First-principles data

- Ag5Au5Zn2 in C2/m: DFT (r2SCAN) volume of the unit cell 404.4 Å³, number of formula units Z 2
- Sr2BeSb2 in Cmc2_1: DFT (r2SCAN) volume of the conventional unit cell (Z = 4) 641.5 Å³
- MgCu6Al6 in Immm: DFT (r2SCAN) unit cell volume 361.1 Å³, number of formula units Z 2
- LuNbB4 in P6/mmm: DFT (r2SCAN) unit cell volume 59.88 Å³, number of formula units Z 1
- TiNbO4 in Imm2: DFT-PBEsol unit cell volume (12 atoms) 214.6 Å³, volume per atom 17.88 Å³
- As2Te5 in Fdd2: DFT (LDA) volume of the conventional unit cell (Z = 8) 2008 Å³, volume per atom 35.86 Å³
- Cd2SSe in P3m1: PET-MAD-S 1.6 (machine-learned potential) cell volume V (12 atoms) 324.3 Å³
- Zr2GaSi3 in C2/m: PET-OMat-S (machine-learned potential) volume of the conventional unit cell (Z = 4) 412.3 Å³
- SnGe4Si7 in Cm: DFT-PBEsol cell volume V (Z = 2) 525.2 Å³
- β-Co: DFT-PBEsol volume of the unit cell (4 atoms) 41.44 Å³
- La2ScAlO6 in R-3: MACE-MPA-0 (machine-learned potential) unit cell volume (hexagonal axes, 30 atoms) 367.4 Å³
- rock salt VN: PW91 conventional cell volume 70.26 Å³, number of formula units Z 4
- OsAl in Pm-3m: vdW-DF-C09 cell volume (Z = 1) 27.16 Å³
- MnFePtNi5 in Amm2: DFT-PBE unit cell volume 191.5 Å³, number of atoms in the cell 16
- BaCdSe2 in P3m1: r2SCAN+rVV10 unit cell volume (4 atoms) 131.2 Å³
- InSbF6 in C2/m: hybrid DFT (HSE06) (remark: doubtful: the cell may not be fully relaxed) unit-cell volume 301.3 Å³, number of atoms in the cell 16
- TaCu in P4/nmm: DFT (LDA) unit cell volume 56.51 Å³, number of formula units Z 2
- K2AgTlF6 in Fm-3m: DFT-PBEsol cell volume (40 atoms) 718.3 Å³
- GdMgAg2 in Fm-3m: DFT-PBE cell volume 353.4 Å³, number of atoms in the cell 16, volume per atom 22.09 Å³
- half-Heusler TiRhSb in F-43m: BEEF-vdW unit cell volume (12 atoms) 233.4 Å³
- Na2BaSrBi2 in P-4m2: hybrid DFT (HSE06) unit cell volume (6 atoms) 246.2 Å³
- Fe3C in R-3c: DFT-PBEsol conventional cell volume (hexagonal axes) 229.4 Å³, number of formula units Z 6
- calcite-type VBO3 in R-3c: r2SCAN0 conventional cell volume (hexagonal axes) 265.2 Å³, number of formula units Z 6, volume per atom 8.840 Å³
- Mo2S3Se in Cm: DFT (LDA) cell volume V 210.8 Å³, number of formula units Z 2, volume per atom 17.56 Å³
- Ga2SiPo in I-42d: r2SCAN+rVV10 volume of the unit cell 427.7 Å³, number of atoms in the cell 16
- Li2Mn2GaTe5 in P21: DFT (r2SCAN) unit cell volume 613.4 Å³, number of formula units Z 2
- TiZrSe3Te in P3m1: vdW-DF3-opt2 conventional cell volume 145.5 Å³, number of atoms in the cell 6
- TlI3 in Pnma: DFT (r2SCAN) conventional cell volume 669.0 Å³, number of atoms in the cell 16
- TaAg in P4/nmm: LAK cell volume (4 atoms) 75.75 Å³
- NiMn in R-3m: DFT (r2SCAN) (remark: doubtful) cell volume V (hexagonal axes) 62.24 Å³, number of atoms in the cell 6
- VO[BO2F(OH)] in P-1: r2SCAN+U+rVV10 cell volume V (Z = 4) 369.9 Å³
- Na2TiSe3 in C2/m: r2SCAN+rVV10 cell volume (24 atoms) 529.2 Å³, volume per atom 22.05 Å³